Simulation summary

Formula  Symmetry  Functional  Magnetic moment per formula unit [μB]
Na2SiP2  Ibam  r2SCAN  0.00